Calculated properties

r²SCAN run on Sr₂RhTaO₆ in P2₁/c finished: static relative permittivity = 20.0
r²SCAN run on RhF₃ in R3̄c finished: ρ = 5.67 g/cm^3, E_hull (compound itself excluded from the hull) = -268 meV per atom, atomisation energy per atom = 3.83 eV per atom
r²SCAN run on cubic AlP, biaxially strained by -1% in the (001) plane finished: strain energy per atom = 1.828 meV per atom, mean in-plane normal stress in the tension-positive convention = -1.438 GPa
PBE against the same structure run on LiBF₄ in I4₁/amd, compare: structure finished: E_PBE − E_PBE(lower structure in the trial's report) = 44 meV per atom
MACE-MPA-0 (machine-learned potential) run on ordered Mg₀.₅Zn₀.₅Se in R3̄m finished: lowest q = 0 optical phonon frequency ν_opt (minus sign if imaginary) = 67.74 cm-1
r²SCAN run on NaLiW₂N₂F₈ in P4̄ finished: heat of formation = -2.42 eV per atom
vdW-DF-C09 run on BiVS₂Se₂ in Pm, sheet, layer number N = 1 (remark: doubtful) finished: electronic density of states near the Fermi level (within about 0.2 eV) = 0.258 states/eV per atom
GW (G0W0@PBEsol) run on zincblende BN, at p = 16 GPa finished: computed energy gap = 6.11 eV; vs observed: BN (zincblende, F-43m) at ambient pressure: band gap = 6.4 eV (300 K)
r²SCAN run on GdPdAl3 in I4mm finished: largest atom-resolved magnetic moment = 7.16 μB, μ0M = 0.00 T, Fermi-level spin polarization magnitude = 0.0 %, energy change from FM to the most stable non-FM ordering = -8 meV per magnetic atom
r²SCAN run on CaMgPd in Pnma finished: planar-surface αs = 30 %, negative of the ratio of the real to the imaginary part of the permittivity at 633 nm = 1.24, R at 633 nm = 74 %, daylight transmittance at a film thickness of 10 nm = 40 %, polarization contrast in reflectance at 633 nm = 3 points, mean interband contribution to Im ε between 800 and 2500 nm = 38.4
RPBE run on Cu3Ni/Ni(111) finished: lowest energy of exchange with the subsurface layer = 0.28 eV, deviation of OH above the scaling line = -0.10 eV
PET-MAD, quasi-harmonic to first order, on a structure that the potential relaxed and DFT didn't run on BaSb₂O₆ in P3̄1m finished: direction-averaged linear CTE at 300 K (MLIP) = 5.1 ppm/K, average coefficient of linear thermal expansion between 300 and 1000 K from a machine-learned interatomic potential = 6.2 ppm/K, Grüneisen γ (300 K, ML potential) = 0.66, MLIP-predicted isochoric thermal pressure coefficient at 300 K = 1.29 MPa/K, MLIP-predicted coefficient of thermal expansion αa at 300 K = 4.1 ppm/K, linear thermal expansion coefficient along the b axis at 300 K from a machine-learned potential = 4.1 ppm/K